Ac₂CeK₃O₆ (No. 12) by r2SCAN+U => principal component of the electric field gradient at the actinium site 44.5 ×10²¹ V/m², η of the EFG at Ac 0.02
Ge₂PtRhZn₄ (No. 187) by r2SCAN meta-GGA => principal component of the electric field gradient at the rhodium site 0.95 ×10²¹ V/m², η of the EFG at Rh 0.00
HgK₂Sn (No. 63) by r2SCAN meta-GGA => principal component of the electric field gradient at the potassium site -1.06 ×10²¹ V/m², η of the EFG at K 0.56, magnitude of the K quadrupole coupling constant 1.54 MHz, max. NQR freq. (K) 0.809 MHz, principal component of the electric field gradient at the tin site -9.45 ×10²¹ V/m², η of the EFG at Sn 0.08
CdNa₆O₄ (No. 137) by r2SCAN meta-GGA => principal component of the electric field gradient at the cadmium site 7.01 ×10²¹ V/m², η of the EFG at Cd 0.00, principal component of the electric field gradient at the oxygen site 4.23 ×10²¹ V/m², η of the EFG at O 0.07, magnitude of the O quadrupole coupling constant 2.62 MHz, max. NQR freq. (O) 0.785 MHz
AgAu₂GaSr (No. 119) by r2SCAN meta-GGA => principal component of the electric field gradient at the gallium site -3.00 ×10²¹ V/m², η of the EFG at Ga 0.00, magnitude of the Ga quadrupole coupling constant 12.4 MHz, max. NQR freq. (Ga) 6.20 MHz
Mg₂Pd₃Sc₃ (No. 71) by r2SCAN meta-GGA => principal component of the electric field gradient at the magnesium site -0.77 ×10²¹ V/m², η of the EFG at Mg 0.46, magnitude of the Mg quadrupole coupling constant 3.70 MHz, max. NQR freq. (Mg) 1.07 MHz
CuPtS₄ (No. 15) by r2SCAN+rVV10 => principal component of the electric field gradient at the copper site -0.42 ×10²¹ V/m², η of the EFG at Cu 0.25, magnitude of the Cu quadrupole coupling constant 2.24 MHz, max. NQR freq. (Cu) 1.13 MHz
CuGeMg₂Se₄ (No. 121) by r2SCAN+rVV10 => principal component of the electric field gradient at the selenium site 21.9 ×10²¹ V/m², η of the EFG at Se 0.18
CaMgPd (No. 189) by r2SCAN meta-GGA => principal component of the electric field gradient at the calcium site -0.90 ×10²¹ V/m², η of the EFG at Ca 0.02, magnitude of the Ca quadrupole coupling constant 0.887 MHz, max. NQR freq. (Ca) 0.190 MHz, principal component of the electric field gradient at the magnesium site -0.63 ×10²¹ V/m², η of the EFG at Mg 0.74
BaPaRb₂Se₄ (No. 10) by r2SCAN+rVV10 => principal component of the electric field gradient at the barium site 7.71 ×10²¹ V/m², η of the EFG at Ba 0.92, magnitude of the Ba quadrupole coupling constant 44.0 MHz, max. NQR freq. (Ba) 24.9 MHz
GdO₂SeY (No. 156) by r2SCAN meta-GGA => principal component of the electric field gradient at the gadolinium site -0.65 ×10²¹ V/m², η of the EFG at Gd 0.01, magnitude of the Gd quadrupole coupling constant 20.1 MHz, max. NQR freq. (Gd) 10.0 MHz, principal component of the electric field gradient at the yttrium site -0.26 ×10²¹ V/m², η of the EFG at Y 0.00
GaLaOSr₂ (No. 123) by r2SCAN+rVV10 => principal component of the electric field gradient at the strontium site -5.91 ×10²¹ V/m², η of the EFG at Sr 0.29, magnitude of the Sr quadrupole coupling constant 43.6 MHz, max. NQR freq. (Sr) 7.22 MHz, principal component of the electric field gradient at the lanthanum site -8.56 ×10²¹ V/m², η of the EFG at La 0.00
ZrTi4Rh (C2/m) by r2SCAN meta-GGA => principal component of the electric field gradient at the zirconium site 4.07 ×10²¹ V/m², η of the EFG at Zr 0.33, magnitude of the Zr quadrupole coupling constant 17.3 MHz, max. NQR freq. (Zr) 5.09 MHz, principal component of the electric field gradient at the rhodium site -4.44 ×10²¹ V/m², η of the EFG at Rh 0.88
Br₅CuTl (No. 15) by r2SCAN+U+rVV10 => principal component of the electric field gradient at the thallium site -21.6 ×10²¹ V/m², η of the EFG at Tl 0.10, principal component of the electric field gradient at the copper site -8.62 ×10²¹ V/m², η of the EFG at Cu 0.29, magnitude of the Cu quadrupole coupling constant 45.9 MHz, max. NQR freq. (Cu) 23.3 MHz
AgF₆RhZn (No. 163) by r2SCAN meta-GGA => principal component of the electric field gradient at the silver site -2.20 ×10²¹ V/m², η of the EFG at Ag 0.00, principal component of the electric field gradient at the zinc site 2.12 ×10²¹ V/m², η of the EFG at Zn 0.00, magnitude of the Zn quadrupole coupling constant 6.25 MHz, max. NQR freq. (Zn) 1.87 MHz
SrTi3(BO3)4 (C2) by r2SCAN+U => principal component of the electric field gradient at the strontium site -4.30 ×10²¹ V/m², η of the EFG at Sr 0.93, magnitude of the Sr quadrupole coupling constant 31.7 MHz, max. NQR freq. (Sr) 4.90 MHz
Sc3Ag (Imma) by r2SCAN meta-GGA => principal component of the electric field gradient at the silver site 5.16 ×10²¹ V/m², η of the EFG at Ag 0.55
FrY5Te8 (C2/m) by r2SCAN+rVV10 => principal component of the electric field gradient at the francium site 15.0 ×10²¹ V/m², η of the EFG at Fr 0.55
Ag₄La₁₁Mg₉ (No. 65) by r2SCAN meta-GGA => principal component of the electric field gradient at the silver site 9.76 ×10²¹ V/m², η of the EFG at Ag 0.34
Mg₂Na₃SbSe₆ (No. 12) by r2SCAN meta-GGA => principal component of the electric field gradient at the magnesium site 0.152 ×10²¹ V/m², η of the EFG at Mg 0.38, magnitude of the Mg quadrupole coupling constant 0.731 MHz, max. NQR freq. (Mg) 0.214 MHz, principal component of the electric field gradient at the antimony site -0.77 ×10²¹ V/m², η of the EFG at Sb 0.37
Al₃Hf₂Rh (No. 194) by r2SCAN meta-GGA => principal component of the electric field gradient at the aluminum site -1.37 ×10²¹ V/m², η of the EFG at Al 0.25, magnitude of the Al quadrupole coupling constant 4.85 MHz, max. NQR freq. (Al) 1.44 MHz
AuInTm (No. 189) by r2SCAN meta-GGA => principal component of the electric field gradient at the indium site -6.70 ×10²¹ V/m², η of the EFG at In 0.57, magnitude of the In quadrupole coupling constant 125 MHz, max. NQR freq. (In) 20.3 MHz
Co₂In₅Y₄ (No. 10) by r2SCAN meta-GGA => principal component of the electric field gradient at the cobalt site 4.38 ×10²¹ V/m², η of the EFG at Co 0.79, magnitude of the Co quadrupole coupling constant 44.4 MHz, max. NQR freq. (Co) 8.89 MHz
Zr9V4S (Cmcm) by r2SCAN meta-GGA => principal component of the electric field gradient at the sulfur site 2.31 ×10²¹ V/m², η of the EFG at S 0.90, magnitude of the S quadrupole coupling constant 3.87 MHz, max. NQR freq. (S) 2.18 MHz